PBEsol predicts that rhombohedral Ba$_{2}$SrIn$_{3}$Sn$_{3}$H$_{3}$ (No. 146) (remark: doubtful) has an electron effective mass of 0.25 m_e.